Calculated properties

When monoclinic PuLa2Cs3Te6 (#12) is calculated with r2SCAN+rVV10 shifted to the HSE06 gap, the refractive index at 589 nm normal to the ab plane is 2.33, the index of refraction along b at a wavelength of 589 nm is 2.52 and the n (E ∥ a, λ = 589 nm) is 2.52.
We ran r2SCAN+rVV10 shifted to the HSE06 gap on tetragonal SnMgK2Se4 (#121) and found that its ordinary-ray index of refraction at a wavelength of 589 nm is 2.36 and its c-axis refractive index at 589 nm is 2.56.
We ran r2SCAN shifted to the HSE06 gap on monoclinic Sc3Cu2KSe6 (#12) and found that its real part of the refractive index at 589 nm with the electric field 38° off the a axis is 3.16, its index of refraction along b at a wavelength of 589 nm is 3.34 and its refractive index n for 589 nm light polarised at 14° to the c axis is 3.30.
We ran r2SCAN+rVV10 shifted to the HSE06 gap on triclinic C4H12F3FeN2O4S (#2) and found that its refractive index n for 589 nm light polarised at 52° to the c axis is 1.60, its real part of the refractive index at 589 nm with the electric field 18° off the a axis is 1.61 and its index of refraction at 589 nm along another principal axis inclined at 52° to c is 1.64.